Simulation summary

crystal; space group; functional; result
Mg4SiSn; P4/mmm; r2SCAN+SOC; "unit cell volume 140.5 Å³; number of formula units Z 1"
ordered In0.2Ga0.8P0.6Sb0.4; Imm2; SevenNet-0 (machine-learned potential); "conventional cell volume 500.5 Å³; number of atoms in the cell 20"
Nb2MoAu; Fm-3m; MS2; "unit cell volume (Z = 4) 273.1 Å³; volume per atom 17.07 Å³"
Na2Ca2TeO6; C2/m; r²SCAN; "cell volume 318.3 Å³; number of atoms in the cell 22"